Computed values

tetragonal CuMgMnGaO4 [I-4]
functional: r2SCAN+U
remark: the magnetic order is undecided
maximum local moment m_max: 4.06 Bohr magnetons
saturation magnetic polarisation J_s: 0.00 T
energy of the lowest non-ferromagnetic order relative to the ferromagnetic state: -0.4 meV per magnetic atom

GaV2O4 [I41/amd]
functional: r2SCAN+U
maximum local moment m_max: 1.83 Bohr magnetons
abs(P(E_F)): 0.00 %

monoclinic Zr3O7 [C2/m]
functional: r2SCAN+rVV10
maximum local moment m_max: 0.56 Bohr magnetons
saturation magnetic polarisation J_s: 0.00 T
energy of the lowest non-ferromagnetic order relative to the ferromagnetic state: -8 meV per magnetic atom

monoclinic NaGdAg3Ir3(SO4)8 [C2]
functional: DFT-r2SCAN
remark: the magnetic order is undecided
maximum local moment m_max: 6.91 Bohr magnetons
saturation magnetic polarisation J_s: 0.13 T
energy of the lowest non-ferromagnetic order relative to the ferromagnetic state: 0.0 meV per magnetic atom

hexagonal Co2CuGe2 [P-6m2]
functional: DFT-r2SCAN
maximum local moment m_max: 1.41 Bohr magnetons
saturation magnetic polarisation J_s: 0.00 T
abs(P(E_F)): 0.00 %
energy of the lowest non-ferromagnetic order relative to the ferromagnetic state: -21 meV per magnetic atom

monoclinic double perovskite Sr2MnTeO6
functional: DFT-r2SCAN
maximum local moment m_max: 4.09 Bohr magnetons
saturation magnetic polarisation J_s: 0.00 T
energy of the lowest non-ferromagnetic order relative to the ferromagnetic state: -51 meV per magnetic atom

Ag2NiF4 [Pbam]
functional: DFT-r2SCAN
maximum local moment m_max: 1.70 Bohr magnetons
saturation magnetic polarisation J_s: 0.00 T
energy of the lowest non-ferromagnetic order relative to the ferromagnetic state: -1 meV per magnetic atom

rhombohedral Ba3NiO4 [R-3c]
functional: DFT-r2SCAN
remark: the magnetic order is undecided
maximum local moment m_max: 1.34 Bohr magnetons
saturation magnetic polarisation J_s: 0.16 T
energy of the lowest non-ferromagnetic order relative to the ferromagnetic state: 0.0 meV per magnetic atom

cubic NiCr2Te4 [Fd-3m]
functional: DFT-r2SCAN
maximum local moment m_max: 3.11 Bohr magnetons
saturation magnetic polarisation J_s: 0.34 T
abs(P(E_F)): 51 %
energy of the lowest non-ferromagnetic order relative to the ferromagnetic state: 15 meV per magnetic atom

tetragonal Ti5N4 [I4/m]
functional: DFT-r2SCAN
remark: the magnetic order is undecided
maximum local moment m_max: 0.15 Bohr magnetons
saturation magnetic polarisation J_s: 0.00 T
abs(P(E_F)): 0.00 %
energy of the lowest non-ferromagnetic order relative to the ferromagnetic state: -3 meV per magnetic atom

tetragonal ZrMnP2S [I4/mmm]
functional: r2SCAN+rVV10
maximum local moment m_max: 3.62 Bohr magnetons
saturation magnetic polarisation J_s: 0.00 T
abs(P(E_F)): 0.00 %
energy of the lowest non-ferromagnetic order relative to the ferromagnetic state: -87 meV per magnetic atom

tetragonal Ag2HfIrO5 [P42/mcm]
functional: DFT-r2SCAN
maximum local moment m_max: 0.98 Bohr magnetons
saturation magnetic polarisation J_s: 0.00 T
energy of the lowest non-ferromagnetic order relative to the ferromagnetic state: -66 meV per magnetic atom

ZnNi2O4 [I41/a]
functional: DFT-r2SCAN
maximum local moment m_max: 0.86 Bohr magnetons
saturation magnetic polarisation J_s: 0.34 T
energy of the lowest non-ferromagnetic order relative to the ferromagnetic state: 5 meV per magnetic atom

monoclinic CdMnI4 [C2/m]
functional: r2SCAN+U+rVV10
maximum local moment m_max: 4.64 Bohr magnetons
saturation magnetic polarisation J_s: 0.00 T
energy of the lowest non-ferromagnetic order relative to the ferromagnetic state: -1 meV per magnetic atom

rhombohedral Li4CrCl6F [R3m]
functional: r2SCAN+U
maximum local moment m_max: 2.74 Bohr magnetons
saturation magnetic polarisation J_s: 0.00 T
energy of the lowest non-ferromagnetic order relative to the ferromagnetic state: -1 meV per magnetic atom

Co3Ni [P63/mmc]
functional: DFT-r2SCAN
maximum local moment m_max: 1.94 Bohr magnetons
saturation magnetic polarisation J_s: 1.67 T
abs(P(E_F)): 48 %
energy of the lowest non-ferromagnetic order relative to the ferromagnetic state: 122 meV per magnetic atom

orthorhombic Co5NiGe3 [Pnma]
functional: DFT-r2SCAN
remark: the magnetic order is undecided
maximum local moment m_max: 1.26 Bohr magnetons
saturation magnetic polarisation J_s: 0.53 T
abs(P(E_F)): 26 %
energy of the lowest non-ferromagnetic order relative to the ferromagnetic state: 2 meV per magnetic atom

monoclinic Mn3Pd7 [C2/m]
functional: r2SCAN+rVV10
maximum local moment m_max: 4.17 Bohr magnetons
saturation magnetic polarisation J_s: 0.00 T
abs(P(E_F)): 0.00 %
energy of the lowest non-ferromagnetic order relative to the ferromagnetic state: -51 meV per magnetic atom

orthorhombic Fe2OF4 [Pmma]
functional: r2SCAN+U
maximum local moment m_max: 4.01 Bohr magnetons
saturation magnetic polarisation J_s: 0.00 T
energy of the lowest non-ferromagnetic order relative to the ferromagnetic state: -167.3 meV per magnetic atom

monoclinic Au2SnMoS6 [P21/m]
functional: r2SCAN+rVV10
maximum local moment m_max: 0.73 Bohr magnetons
saturation magnetic polarisation J_s: 0.00 T
abs(P(E_F)): 0.00 %

Ba8Mo8O23 [I4/mmm]
functional: DFT-r2SCAN
maximum local moment m_max: 0.91 Bohr magnetons
saturation magnetic polarisation J_s: 0.01 T
abs(P(E_F)): 60 %

rhombohedral Hf2Mn3Fe [R-3m]
functional: DFT-r2SCAN
maximum local moment m_max: 2.89 Bohr magnetons
saturation magnetic polarisation J_s: 0.00 T
abs(P(E_F)): 0.00 %
energy of the lowest non-ferromagnetic order relative to the ferromagnetic state: -55 meV per magnetic atom

triclinic YCrMoN4 [P-1]
functional: DFT-r2SCAN
maximum local moment m_max: 1.48 Bohr magnetons
saturation magnetic polarisation J_s: 0.00 T
energy of the lowest non-ferromagnetic order relative to the ferromagnetic state: -9 meV per magnetic atom

Ta5CoSi2 [I4/mcm]
functional: DFT-r2SCAN
maximum local moment m_max: 1.59 Bohr magnetons
saturation magnetic polarisation J_s: 0.00 T
abs(P(E_F)): 0.00 %
energy of the lowest non-ferromagnetic order relative to the ferromagnetic state: -9 meV per magnetic atom

orthorhombic Na2LiMnAs2 [Ibam]
functional: DFT-r2SCAN
maximum local moment m_max: 3.83 Bohr magnetons
saturation magnetic polarisation J_s: 0.38 T
abs(P(E_F)): 100 %
energy of the lowest non-ferromagnetic order relative to the ferromagnetic state: 10 meV per magnetic atom

cubic Ti2NbSn [Fm-3m]
functional: DFT-r2SCAN
remark: the magnetic order is undecided
maximum local moment m_max: 0.43 Bohr magnetons
saturation magnetic polarisation J_s: 0.00 T
abs(P(E_F)): 0.00 %
energy of the lowest non-ferromagnetic order relative to the ferromagnetic state: -1 meV per magnetic atom

triclinic Bi2FePdO6 [P-1]
functional: r2SCAN+U+rVV10
maximum local moment m_max: 3.40 Bohr magnetons
saturation magnetic polarisation J_s: 0.00 T

orthorhombic MoIn31P32 [Cmm2]
functional: r2SCAN+rVV10
maximum local moment m_max: 1.54 Bohr magnetons
saturation magnetic polarisation J_s: 0.02 T

Co3O2(TeO3) [P1]
functional: r2SCAN+U+rVV10
maximum local moment m_max: 2.61 Bohr magnetons
saturation magnetic polarisation J_s: 0.08 T
energy of the lowest non-ferromagnetic order relative to the ferromagnetic state: -41 meV per magnetic atom

YCrSiO5 [C2/c]
functional: DFT-r2SCAN
maximum local moment m_max: 2.28 Bohr magnetons
saturation magnetic polarisation J_s: 0.00 T
energy of the lowest non-ferromagnetic order relative to the ferromagnetic state: -18.9 meV per magnetic atom

tetragonal Sr3Ni2O6 [I4/mmm]
functional: DFT-r2SCAN
maximum local moment m_max: 0.84 Bohr magnetons
saturation magnetic polarisation J_s: 0.00 T
abs(P(E_F)): 0.00 %
energy of the lowest non-ferromagnetic order relative to the ferromagnetic state: -5 meV per magnetic atom

orthorhombic Gd2Co3Ga9 [Cmcm]
functional: DFT-r2SCAN
remark: the magnetic order is undecided
maximum local moment m_max: 7.09 Bohr magnetons
saturation magnetic polarisation J_s: 0.00 T
abs(P(E_F)): 0.00 %
energy of the lowest non-ferromagnetic order relative to the ferromagnetic state: -3 meV per magnetic atom